## orthorhombic Ta3W2B5 in Cmcm, #63
a learned potential, harmonic, on a structure that the potential relaxed and DFT didn't results
vibrational entropy at 298 K from a machine-learning potential: 193 J/(mol K)

## cubic Au (gold) in Fm-3m, #225
a learned potential, harmonic, on a structure that the potential relaxed and DFT didn't results
vibrational entropy at 298 K from a machine-learning potential: 46.3 J/(mol K)
observed: standard entropy = 11.32 cal/(mol K) (fcc)

## monoclinic CaSO4 (calcium sulfate) in P21/c, #14
a learned potential, harmonic, on a structure that the potential relaxed and DFT didn't results
vibrational entropy at 298 K from a machine-learning potential: 113.4 J/(mol K)
observed: CaSO4 (anhydrite (insoluble), Cmcm): standard entropy = 106.69 J/(mol K)